With r2SCAN+rVV10, we obtain for amorphous As41Ge24Te27Se8 (remark: a learned potential made the glass; this method failed its lab check; its conductivities tend to be low) an AF thermal conductivity at room temperature of 0.149 W/mK and a thermal diffusivity α at room temperature of 0.111 mm²/s.
With DFT-r2SCAN, we obtain for tetragonal Sc5Al3 [P4/mmm, No. 123] a net magnetization of 0.00 μB/atom.
With DFT-r2SCAN, we obtain for Y12Ni6In [Im-3] a spontaneous magnetization of 0.048 T and a spin polarization at E_F of -6 %.
Experimentally, LaTe (Fm-3m) has a formation enthalpy of -279.2 kJ/mol (298 K, Knudsen effusion mass spectrometry). Calculations on rock-salt LaTe [Fm-3m, No. 225] with r2SCANh yield a formation energy of -1.89 eV per atom.